Ta5Sb (Cmmm) by r2SCAN => unscreened Drude plasma frequency ħω_p 3.89 eV, minimum unscreened plasma energy over polarizations 3.27 eV, first (lowest) plasmon energy 20.95 eV, Q_LSP (−ε′/ε″) at 633 nm 0.05, solar absorptance αs (opaque) 42 %, luminous transmittance of a 10 nm thick film 20 %
trigonal Bi2Mg2La (P-3m1, #164) by r2SCAN+rVV10 => unscreened Drude plasma frequency ħω_p 3.17 eV, minimum unscreened plasma energy over polarizations 1.15 eV, first (lowest) plasmon energy 11.94 eV, solar absorptance αs (opaque) 60 %, luminous transmittance of a 10 nm thick film 30 %, spectral width of the indefinite-permittivity range 0.48 eV
rhombohedral Tl2Li3 (R-3m, #166) by r2SCAN => unscreened Drude plasma frequency ħω_p 5.52 eV, minimum unscreened plasma energy over polarizations 4.50 eV, first (lowest) plasmon energy 10.41 eV, Q_LSP (−ε′/ε″) at 633 nm 0.05, solar absorptance αs (opaque) 38 %, luminous transmittance of a 10 nm thick film 22 %
Ba2RhIr (Amm2) by r2SCAN => unscreened Drude plasma frequency ħω_p 2.88 eV, minimum unscreened plasma energy over polarizations 2.04 eV, first (lowest) plasmon energy 9.07 eV, solar absorptance αs (opaque) 56 %, luminous transmittance of a 10 nm thick film 28 %, spectral width of the indefinite-permittivity range 0.00 eV
monoclinic PtLaCaGe2 (C2/m, #12) by r2SCAN => unscreened Drude plasma frequency ħω_p 2.56 eV, minimum unscreened plasma energy over polarizations 1.63 eV, first (lowest) plasmon energy 13.33 eV, solar absorptance αs (opaque) 53 %, luminous transmittance of a 10 nm thick film 33 %, spectral width of the indefinite-permittivity range 0.00 eV
tetragonal Ni9Ta2Mg (P4/mmm, #123) by r2SCAN => unscreened Drude plasma frequency ħω_p 2.17 eV, minimum unscreened plasma energy over polarizations 1.68 eV, first (lowest) plasmon energy 16.14 eV, solar absorptance αs (opaque) 38 %, luminous transmittance of a 10 nm thick film 12 %, spectral width of the indefinite-permittivity range 0.00 eV
cubic BiPd6Ca12 (Im-3, #204) by r2SCAN => unscreened Drude plasma frequency ħω_p 2.03 eV, first (lowest) plasmon energy 10.05 eV, Q_LSP (−ε′/ε″) at 633 nm 0.05, solar absorptance αs (opaque) 45 %, luminous transmittance of a 10 nm thick film 37 %, mean ε2 over 800–2500 nm (interband only, no Drude term) 32
hexagonal Pd6CaSb4 (P-6m2, #187) by r2SCAN => unscreened Drude plasma frequency ħω_p 3.97 eV, minimum unscreened plasma energy over polarizations 3.69 eV, first (lowest) plasmon energy 15.09 eV, Q_LSP (−ε′/ε″) at 633 nm 0.44, solar absorptance αs (opaque) 40 %, luminous transmittance of a 10 nm thick film 39 %
LaTaSi3 (P63/mmc) by r2SCAN => unscreened Drude plasma frequency ħω_p 3.28 eV, minimum unscreened plasma energy over polarizations 3.03 eV, first (lowest) plasmon energy 16.30 eV, solar absorptance αs (opaque) 50 %, luminous transmittance of a 10 nm thick film 21 %, spectral width of the indefinite-permittivity range 0.00 eV
tetragonal NbHf2B2 (P4/mbm, #127) by r2SCAN => unscreened Drude plasma frequency ħω_p 4.78 eV, minimum unscreened plasma energy over polarizations 4.30 eV, first (lowest) plasmon energy 21.06 eV, Q_LSP (−ε′/ε″) at 633 nm 0.27, solar absorptance αs (opaque) 40 %, luminous transmittance of a 10 nm thick film 35 %
Mg2Cu3Zn (P63/mmc) by r2SCAN => unscreened Drude plasma frequency ħω_p 5.97 eV, minimum unscreened plasma energy over polarizations 4.68 eV, first (lowest) plasmon energy 11.78 eV, Q_LSP (−ε′/ε″) at 633 nm 1.3, solar absorptance αs (opaque) 22 %, luminous transmittance of a 10 nm thick film 28 %
orthorhombic SnZn2Pt2RhY3 (Amm2, #38) by r2SCAN => unscreened Drude plasma frequency ħω_p 3.45 eV, minimum unscreened plasma energy over polarizations 2.64 eV, first (lowest) plasmon energy 13.64 eV, Q_LSP (−ε′/ε″) at 633 nm 0.03, solar absorptance αs (opaque) 42 %, luminous transmittance of a 10 nm thick film 33 %